Simulation summary

Within PBEsol, SiGe (space group C2/c) is found to have a volume of the unit cell of 308.6 Å³, a number of formula units Z of 8 and a volume per atom of 19.29 Å³.